C3H6IN3S2 (C2/c) | r²SCAN with spin–orbit coupling | hole-band spin splitting 0.00 meV | spin-splitting parameter α of the valence band 0.00 eV Å | spin splitting ΔCB 0.00 meV | SOC-induced spin-splitting parameter α (conduction band) 0.00 eV Å
SnReO4Cl (No. 31) | r²SCAN with spin–orbit coupling | hole-band spin splitting 4 meV | spin splitting ΔCB 46 meV | SOC-induced spin-splitting parameter α (conduction band) 0.15 eV Å
CsSi3As3 (No. 55) | r²SCAN with spin–orbit coupling | hole-band spin splitting 0.00 meV | spin-splitting parameter α of the valence band 0.00 eV Å | spin splitting ΔCB 0.00 meV | SOC-induced spin-splitting parameter α (conduction band) 0.00 eV Å
Zn4B2S6O25 (No. 147) | r²SCAN with spin–orbit coupling | hole-band spin splitting 0.00 meV | spin-splitting parameter α of the valence band 0.00 eV Å | spin splitting ΔCB 0.00 meV | SOC-induced spin-splitting parameter α (conduction band) 0.00 eV Å
K2BeSnSe4 (No. 82) | r²SCAN with spin–orbit coupling | hole-band spin splitting 9 meV | spin-splitting parameter α of the valence band 0.19 eV Å | spin splitting ΔCB 0.00 meV | SOC-induced spin-splitting parameter α (conduction band) 0.07 eV Å
Au2SnF8 (No. 2) | r²SCAN with spin–orbit coupling | hole-band spin splitting 0.00 meV | spin-splitting parameter α of the valence band 0.00 eV Å | spin splitting ΔCB 0.00 meV | SOC-induced spin-splitting parameter α (conduction band) 0.00 eV Å
Ba3TeO4Br2 (No. 38) | r²SCAN with spin–orbit coupling | hole-band spin splitting 12 meV | spin splitting ΔCB 60 meV | SOC-induced spin-splitting parameter α (conduction band) 0.24 eV Å
RbLaHgTe3 (Cmcm) | r²SCAN with spin–orbit coupling | hole-band spin splitting 0.00 meV | spin-splitting parameter α of the valence band 0.00 eV Å | spin splitting ΔCB 0.00 meV | SOC-induced spin-splitting parameter α (conduction band) 0.00 eV Å
K2NiF4-type Rb2MgF4 | r²SCAN with spin–orbit coupling | hole-band spin splitting 0.00 meV | spin-splitting parameter α of the valence band 0.00 eV Å | spin splitting ΔCB 0.00 meV | SOC-induced spin-splitting parameter α (conduction band) 0.00 eV Å
C22H28Br2N4O2PtS2 (P-1) | r²SCAN with spin–orbit coupling | hole-band spin splitting 0.00 meV | spin-splitting parameter α of the valence band 0.00 eV Å | spin splitting ΔCB 0.00 meV | SOC-induced spin-splitting parameter α (conduction band) 0.00 eV Å
Rb6MgO4 (No. 186) | r²SCAN with spin–orbit coupling | hole-band spin splitting 0.00 meV | spin splitting ΔCB 0.00 meV
double perovskite Sr2ScTaO6 (No. 14) | r²SCAN with spin–orbit coupling | hole-band spin splitting 0.00 meV | spin-splitting parameter α of the valence band 0.00 eV Å | spin splitting ΔCB 0.00 meV | SOC-induced spin-splitting parameter α (conduction band) 0.00 eV Å
SrN2Br2 (No. 12) | r²SCAN with spin–orbit coupling | hole-band spin splitting 0.00 meV | spin-splitting parameter α of the valence band 0.00 eV Å | spin splitting ΔCB 0.00 meV | SOC-induced spin-splitting parameter α (conduction band) 0.00 eV Å
TlBa2(OH)7 (No. 15) | r²SCAN with spin–orbit coupling | hole-band spin splitting 0.00 meV | spin-splitting parameter α of the valence band 0.00 eV Å | spin splitting ΔCB 0.00 meV | SOC-induced spin-splitting parameter α (conduction band) 0.00 eV Å
SrSe3 (No. 41) | r²SCAN with spin–orbit coupling | hole-band spin splitting 2 meV | spin-splitting parameter α of the valence band 0.11 eV Å | spin splitting ΔCB 5 meV | SOC-induced spin-splitting parameter α (conduction band) 0.17 eV Å
potassium lutetium diphosphate (No. 14) | r²SCAN with spin–orbit coupling | hole-band spin splitting 0.00 meV | spin-splitting parameter α of the valence band 0.00 eV Å | spin splitting ΔCB 0.00 meV | SOC-induced spin-splitting parameter α (conduction band) 0.00 eV Å
NaIn5S8 (No. 216) | r²SCAN with spin–orbit coupling | hole-band spin splitting 1 meV | spin splitting ΔCB 0.00 meV
Ba7TiN6 (Pbcn) | r²SCAN with spin–orbit coupling | hole-band spin splitting 0.00 meV | spin-splitting parameter α of the valence band 0.00 eV Å | spin splitting ΔCB 0.00 meV | SOC-induced spin-splitting parameter α (conduction band) 0.00 eV Å
RbThTe2Cl (No. 11) | r²SCAN with spin–orbit coupling | hole-band spin splitting 0.00 meV | spin-splitting parameter α of the valence band 0.00 eV Å | spin splitting ΔCB 0.00 meV | SOC-induced spin-splitting parameter α (conduction band) 0.00 eV Å
YCrO4F (No. 12) | r²SCAN with spin–orbit coupling | hole-band spin splitting 0.00 meV | spin-splitting parameter α of the valence band 0.00 eV Å | spin splitting ΔCB 0.00 meV | SOC-induced spin-splitting parameter α (conduction band) 0.00 eV Å
KBi(CO3)2 (C2/c) | r²SCAN with spin–orbit coupling | hole-band spin splitting 0.00 meV | spin-splitting parameter α of the valence band 0.00 eV Å | spin splitting ΔCB 0.00 meV | SOC-induced spin-splitting parameter α (conduction band) 0.00 eV Å
Y4SeS5 (No. 71) | r²SCAN with spin–orbit coupling | hole-band spin splitting 0.00 meV | spin-splitting parameter α of the valence band 0.00 eV Å | spin splitting ΔCB 0.00 meV | SOC-induced spin-splitting parameter α (conduction band) 0.00 eV Å
Fr2US4 (No. 139) | r²SCAN with spin–orbit coupling | hole-band spin splitting 0.00 meV | spin-splitting parameter α of the valence band 0.00 eV Å | spin splitting ΔCB 0.00 meV | SOC-induced spin-splitting parameter α (conduction band) 0.00 eV Å
CsTlGeSeS2 (No. 12) | r²SCAN with spin–orbit coupling | hole-band spin splitting 0.00 meV | spin-splitting parameter α of the valence band 0.00 eV Å | spin splitting ΔCB 0.00 meV | SOC-induced spin-splitting parameter α (conduction band) 0.00 eV Å
Fr2HgTe2 (No. 12) | r²SCAN with spin–orbit coupling | hole-band spin splitting 0.00 meV | spin-splitting parameter α of the valence band 0.00 eV Å | spin splitting ΔCB 0.00 meV | SOC-induced spin-splitting parameter α (conduction band) 0.00 eV Å
AuTaF6 (R-3) | r²SCAN with spin–orbit coupling | hole-band spin splitting 0.00 meV | spin-splitting parameter α of the valence band 0.00 eV Å | spin splitting ΔCB 0.00 meV | SOC-induced spin-splitting parameter α (conduction band) 0.00 eV Å
TlSr2Al2F11 (No. 139) | r²SCAN with spin–orbit coupling | hole-band spin splitting 0.00 meV | spin-splitting parameter α of the valence band 0.00 eV Å | spin splitting ΔCB 0.00 meV | SOC-induced spin-splitting parameter α (conduction band) 0.00 eV Å
CsGaF4 (P4/mmm) | r²SCAN with spin–orbit coupling | hole-band spin splitting 0.00 meV | spin-splitting parameter α of the valence band 0.00 eV Å | spin splitting ΔCB 0.00 meV | SOC-induced spin-splitting parameter α (conduction band) 0.00 eV Å
Li2SnGeSe4 (No. 8) | r²SCAN with spin–orbit coupling | hole-band spin splitting 90 meV | spin splitting ΔCB 21 meV
BaTiO3 (C2/c) | r²SCAN with spin–orbit coupling | hole-band spin splitting 0.00 meV | spin-splitting parameter α of the valence band 0.00 eV Å | spin splitting ΔCB 0.00 meV | SOC-induced spin-splitting parameter α (conduction band) 0.00 eV Å
Na2PdCl4 (P4/ncc) | r²SCAN with spin–orbit coupling | hole-band spin splitting 0.00 meV | spin-splitting parameter α of the valence band 0.00 eV Å | spin splitting ΔCB 0.00 meV | SOC-induced spin-splitting parameter α (conduction band) 0.00 eV Å
CsTlPb2Cl6 (No. 38) | r²SCAN with spin–orbit coupling | hole-band spin splitting 0.00 meV | spin-splitting parameter α of the valence band 0.08 eV Å | spin splitting ΔCB 39 meV | SOC-induced spin-splitting parameter α (conduction band) 0.55 eV Å